With PBEsol, we obtain for AuIrS₂ (space group R3̄m) an effective mass of electrons of 0.37 m_e.
With r²SCAN+rVV10, we obtain for CuGaP₂Cl₄ (space group Ccce) an effective mass of electrons of 7.90 m_e.
Calculations on Na₄FeH₆ (space group P4/mnc) with r2SCAN yield an effective mass of electrons of 1.00 m_e.
With r²SCAN+rVV10, we obtain for BeHgZn₂S₄ (space group R3m) an effective mass of electrons of 0.21 m_e.
With rVV10, we obtain for PbF₄ (space group C2/c) an effective mass of electrons of 0.40 m_e.
Calculations on Zn3Fe3(AsO4)4 (space group P21/c) with r²SCAN+U yield an effective mass of electrons of 0.39 m_e.
With rVV10, we obtain for SiCl2F3Br (space group Cmce) (at 0.5 GPa) an effective mass of electrons of 1.72 m_e.
With r2SCAN, we obtain for Fr₂LiIr(CN)₆ (space group Fm3̄m) an effective mass of electrons of 0.51 m_e.
Calculations on Rb₂NaHfOF₅ (space group I4mm) with r2SCAN yield an effective mass of electrons of 0.52 m_e.
Calculations on Ag2HfS2Se (space group C2/m) (-1% uniaxial strain along [010]) with r2SCAN yield an effective mass of electrons of 2.21 m_e.
Calculations on tetragonal NaGdW₂O₈ (space group I4̄) with r2SCAN yield an effective mass of electrons of 2.40 m_e.
Calculations on rhodochrosite (MnCO₃) (uniaxial strain ε = -2% along [0001]) with LDA yield an effective mass of electrons of 1.50 m_e.
Calculations on C2H6N10O2 (space group P-1) (+2% biaxial strain in the (001) plane, other dimensions held) with optB86b-vdW (remark: doubtful) yield an effective mass of electrons of 4.03 m_e.
Calculations on Na₂GeBr₄ (space group Pbam) with r²SCAN+rVV10 yield an effective mass of electrons of 0.59 m_e.
Calculations on C4O2Te4 (space group P21/c) with r²SCAN+D3(BJ) (remark: doubtful) yield an effective mass of electrons of 1.68 m_e.
With r2SCAN, we obtain for YbReSi₂O₇ (space group C2) an effective mass of electrons of 14.00 m_e.
With r2SCAN, we obtain for β-Rb₂C₂O₄ an effective mass of electrons of 1.70 m_e.
With r2SCAN, we obtain for PbAlIO₆ (space group P312) an effective mass of electrons of 0.63 m_e.
With r²SCAN+rVV10, we obtain for C8H7BrN4 (space group Pca21) an effective mass of electrons of 6.20 m_e.
Calculations on Ti2FeNiSb2 (space group R3m) with r2SCAN yield an effective mass of electrons of 2.30 m_e.
Calculations on C₃₄H₄₂Cl₂N₂ (space group P1̄) with r²SCAN+rVV10 yield an effective mass of electrons of 14.00 m_e.
With r²SCAN+U, we obtain for Rb3CuMn2Cl9 (space group C2/m) an effective mass of electrons of 0.79 m_e.
Calculations on C14H8Se2 (space group Pbca) (at 2 GPa) with r²SCAN+D3(BJ) yield an effective mass of electrons of 1.73 m_e.
Calculations on Cu₃TaS₃Se (space group R3m) with r2SCAN yield an effective mass of electrons of 1.18 m_e.